Calculated properties

We ran r2SCAN+rVV10 on orthorhombic LaScO3(001) covered by rhombohedral Ga7Te10(01-12) and found that its ideal work of separation is 0.711 J/m2, its minimum atom–atom distance between film and substrate is 1.84 Å and its interface dipole (ID) is 0.436 eV.

We ran r2SCAN+rVV10 on the Ag(001)–Zr-terminated ZrB2(0001) interface and found that its ideal work of separation is 3.23 J/m2, its effective work of adhesion min(W_sep, 2γ_metal) is 2.59 J/m2, its Young contact angle θY is 0 degrees and its equilibrium interface separation deq is 2.45 Å.

We ran r2SCAN+rVV10 on TiAl(101) on NiGe(111) (MnP structure) (remark: this method failed its lab check) and found that its ideal work of separation is 3.16 J/m2, its effective work of adhesion min(W_sep, 2γ_metal) is 3.16 J/m2 and its Young contact angle θY is 57 degrees.

When B2 TbMg(110) covered by cubic YMg(110) is calculated with r2SCAN+rVV10, the ideal work of separation is 2.26 J/m2, the minimum atom–atom distance between film and substrate is 3.28 Å and the work function of the film minus that of the substrate is 0.0533 eV.

When cubic SrO(100) covered by tetragonal TiAl(110) is calculated with r2SCAN+rVV10 (remark: this method failed a lab check: work of separation), the ideal work of separation is 0.797 J/m2.

When R-3m Sb(0001) on P-3m1 Ge2Sb2Te5(0001) is calculated with r2SCAN+rVV10 (remark: this method failed a lab check: work of separation), the ideal work of separation is 0.40 J/m2.

When tetragonal InGaAs2(001) [zincblende (100)] covered by L10 MnPt(001) is calculated with r2SCAN+rVV10 (remark: this method failed a lab check: work of separation), the ideal work of separation is 1.79 J/m2.

We ran r2SCAN+rVV10 on cubic ZnGa2O4(111) covered by orthorhombic Pd2B(101) (remark: this method failed a lab check: work of separation) and found that its ideal work of separation is 2.13 J/m2.

When a bilayer of Pt2TlS3 is calculated with r2SCAN+rVV10, the W_sep is 0.478 J/m2, the in-plane interlayer spring constant per unit area (k∥) is 38.2 GPa/nm and the spacing between the closest atomic planes of the two layers is 1.405 Å.

When Fm-3m BaS(100) on Fm-3m SrSe(100) is calculated with r2SCAN+rVV10, the ideal work of separation is 0.958 J/m2, the minimum atom–atom distance between film and substrate is 3.11 Å and the interface dipole (ID) is -0.607 eV.

When Im-3m Mo(110) on Ia-3 La2O3(110) is calculated with r2SCAN+rVV10 (remark: this method failed a lab check: work of separation), the ideal work of separation is 1.37 J/m2.

We ran r2SCAN+rVV10 on P63mc AlN(10-10) on P-3m1 Ce2N2Se(01-11) and found that its ideal work of separation is 1.21 J/m2, its minimum atom–atom distance between film and substrate is 1.53 Å and its interface dipole (ID) is -0.34 eV.